amorphous Si35Ti7Te58 oxide / r²SCAN+rVV10 (remark: a learned potential made the glass; this method failed its lab check; its conductivities tend to be low) / κ at 300 K in the Allen-Feldman model: 0.558 W m-1 K-1 / 300 K thermal diffusivity: 0.284 mm²/s
Sc4Ag2CuAl (R-3m), (11-20) surface plane, 11.8 Å film / GGA-PBEsol / specific surface energy: 1.35 J m-2
CsNdO2 (R-3m) / vdW-DF2 / magnetization M: 0.75 μB/atom
ZrPd8Sn2 (C2/m) / r²SCAN / electronic density of states N(EF) with SO coupling: 0.42 per eV per atom
AgO2F6 (P-1), at 1 GPa / HSE06+D3(BJ) (remark: doubtful: the cell isn't fully relaxed) / lowest optical phonon frequency at Γ (imaginary shown as negative): 61.37 cm⁻¹
Hf2AlN MAX phase / Boltzmann equation in r²SCAN / ratio of coherence conductivity κc to total lattice thermal conductivity κL at 300 K (BTE with the r2SCAN functional): 0.00 % / mean ratio of phonon line width to phonon frequency at 300 K (DFT-BTE, r2SCAN): 0.60 %
K11LiMn4O16 (I-42m) / r²SCAN+U shifted to the HSE06 gap / E_onset (direct absorption, α = 1/μm): 3.82 eV / calculated E_onset − Eg: 0.03 eV / E_onset (direct absorption, α = 10/μm): 3.83 eV / 589 nm absorption coefficient due to k-conserving transitions: 0.00 per μm / η_max of an ideal 0.5 μm thick solar cell (direct transitions only): 0.2 %
SnF2 (Cc) / r²SCAN+rVV10 shifted to the HSE06 gap / long-wavelength index of refraction: 1.88 / ε∞: 3.52 / n(589 nm): 1.94 / Δn(λ → ∞): 0.073 / birefringence at 589 nm: 0.089 / reciprocal dispersive power: 19
double perovskite Ca2CrTaO6, (010) surface plane, 2 O termination above Ca / r²SCAN+U / specific surface energy: 1.62 J m-2
NaZnUN3 (P2_1/m) / r²SCAN / V/N: 14.1 Å³/atom
MnGa6 (Cmcm), V_Mn^{0} defect, 28-atom cell / PBEsol+DMFT / maximum dynamically screened moment of a d shell in the paramagnetic state: 0.682 μ_B / largest instantaneous d-electron local moment: 2.121 μ_B
CdZn2O3 (Cc) / r²SCAN / conduction-band Fröhlich electron–phonon coupling constant: 0.456 / electron-polaron binding energy Eb: 29 meV / conduction-band polaron mass: 0.14 m0 / hole Fröhlich coupling constant: 1.57 / polaron binding energy Ep (holes): 99 meV / effective mass of the hole polaron: 2.2 m0